Calculations on Ag3Ga8 [Pm-3m] with r²SCAN yield an elastic tensor component C11 of 84.0 GPa, an elastic tensor component C12 of 59.1 GPa and an elastic tensor component C44 of 28.4 GPa.